Simulation summary

Crystal & Space group & Method & Result \\
\hline
CdMg4S5 & No. 166 & r²SCAN+rVV10 & unit cell volume (hexagonal axes) 540.3 Å³; number of formula units Z 3 \\
In4PAs2Sb & No. 121 & PET-OMat-S (machine-learned potential) & unit cell volume 486.2 Å³; number of atoms in the cell 16 \\
MnAcTeO6 & No. 149 & SevenNet-0 (machine-learned potential) & unit cell volume 134.1 Å³; number of atoms in the cell 9 \\
VFe2O5 & No. 15 & hybrid DFT (HSE06) & unit cell volume 390.1 Å³; number of atoms in the cell 32; volume per atom 12.19 Å³ \\
Rb6I2Cl3 & No. 12 & r²SCAN+rVV10 & unit cell volume (Z = 2) 979.0 Å³; volume per atom 44.50 Å³ \\
VSb3S6 & P21/m & r²SCAN+rVV10 & unit cell volume (20 atoms) 465.2 Å³ \\
monoclinic WZnO4 & - & DFT-PBE & unit cell volume 137.2 Å³; number of atoms in the cell 12 \\
Pd3NiZrHf2As4 & No. 6 & DFT (r2SCAN) & unit cell volume 192.6 Å³; number of formula units Z 1; volume per atom 17.51 Å³ \\
Sc6AsN5 & P31m & LAK & unit cell volume (Z = 1) 196.4 Å³; volume per atom 16.37 Å³ \\
Ta3O7F & No. 65 & DFT (r2SCAN) & unit cell volume (22 atoms) 265.1 Å³; volume per atom 12.05 Å³ \\
PtPd2F9 & No. 150 & PET-MAD-S 1.6 (machine-learned potential) & unit cell volume (Z = 1) 197.4 Å³; volume per atom 16.45 Å³ \\
Ni7RhRu8As8 & No. 225 & DFT-PBE & unit cell volume 1457 Å³; number of formula units Z 4 \\